DFT results

Compound; Symmetry; System; Functional; Result; observed
Ba2SrIr; Immm; -; r²SCAN+rVV10; cell volume per atom 45.2 Å3/atom; -
C16H11Cl3O5; P-1; -; r²SCAN+rVV10 shifted to the HSE06 gap; "n(0) 1.93; high-frequency dielectric constant ε_∞ 3.74; index of refraction at 589 nm 2.21; birefringence in the long-wavelength limit 0.570; birefringence at 589 nm 1.062; direct optical absorption onset E_onset at 1 μm⁻¹ 2.38 eV"; -
cubic Rb2CaMgBr6; Fm-3m; -; r²SCAN+rVV10; "V_zz at the Rb nucleus 0.00 ×10²¹ V/m²; V_zz at the Ca nucleus 0.00 ×10²¹ V/m²; V_zz at the Mg nucleus 0.00 ×10²¹ V/m²; V_zz at the Br nucleus 12.3 ×10²¹ V/m²; Br quadrupolar asymmetry parameter η_Q 0.00; modulus of the bromine nuclear quadrupole coupling e²Qq/h 91.9 MHz"; -
monoclinic La2AuGe; P21/m; -; r2SCAN; "occupation n_4s per Ge atom 1.4; Ge 4s-band center vs. E_F (occupied states) -8.10 eV; occupation n_4p per Ge atom 3.1; Ge 4p-band center vs. E_F (occupied states) -1.76 eV"; -
tetragonal ScHfFeCo; P4mm; -; r2SCAN; "modulus of the hafnium nuclear quadrupole coupling e²Qq/h 577 MHz; highest Hf NQR frequency 124 MHz; V_zz at the Fe nucleus 0.55 ×10²¹ V/m²; Fe quadrupolar asymmetry parameter η_Q 0.00; V_zz at the Co nucleus -1.59 ×10²¹ V/m²; Co quadrupolar asymmetry parameter η_Q 0.00"; -
tetragonal Ni6SnSe2; I4mm; -; r2SCAN; "⟨V_Bader⟩(Ni) 11.5 Å^3; ⟨V_Bader⟩(Sn) 14.8 Å^3; ⟨V_Bader⟩(Se) 20.5 Å^3"; -
monoclinic AgTeO3; P21/c; -; r2SCAN; "occupation n_2p per O atom 5.0; DOS-weighted average of E − E_VBM over occupied O 2p states -3.40 eV"; -
MAB phase Mn2AlB2; Cmmm; -; r2SCAN; "modulus of the aluminum nuclear quadrupole coupling e²Qq/h 3.41 MHz; highest Al NQR frequency 0.972 MHz; V_zz at the B nucleus -0.43 ×10²¹ V/m²; B quadrupolar asymmetry parameter η_Q 0.29; modulus of the boron nuclear quadrupole coupling e²Qq/h 0.418 MHz; highest B NQR frequency 0.212 MHz"; -
monoclinic RhTeS; P21/c; -; r2SCAN; "CIELAB lightness 74; redness (a*) 0.00; color parameter b* -2; C* (CIELAB color) 2"; -
BaNi2; P21/m; -; r²SCAN+rVV10; net spin moment 0.38 μ_B/atom; -
tetragonal PdRhGeO6; P42nm; -; r2SCAN; "convex hull distance ΔE_hull 39 meV per atom; E_coh 4.42 eV per atom; crystallographic density D_x 6.89 g cm⁻³"; -
R-Nb2O5; -; under uniaxial strain of -1.2% in the [001] direction; HSE06; "unit cell dimension a 12.88 angstrom; b-axis length 3.812 angstrom; lattice constant c 3.919 angstrom; crystallographic density D_x 4.590 g cm⁻³; mean nearest-neighbour distance 1.847 angstrom; distance from niobium to the closest atom in its first coordination shell 1.768 angstrom"; unstrained Nb2O5 (phase not stated): density = 4.47 g/cm³ (given as specific gravity)